First-principles data

DFT (r2SCAN) gives LiB6N4 (space group P-3) a unit-cell volume (66 atoms) of 675.2 Å³.
PBE+D3(BJ) gives hexagonal gallium(II) sulfide a unit-cell volume (8 atoms) of 172.5 Å³.
DFT-PBE gives thallium tin trichloride (TlSnCl3) (space group Pnma, orthorhombic) a unit-cell volume of 694.2 Å³ and a number of atoms in the cell of 20.
DFT (r2SCAN) predicts that the Y-Mg-Al-In compound Y6Mg2AlIn3 (space group I4mm, tetragonal) has a unit-cell volume (24 atoms) of 629.2 Å³ and a volume per atom of 26.22 Å³.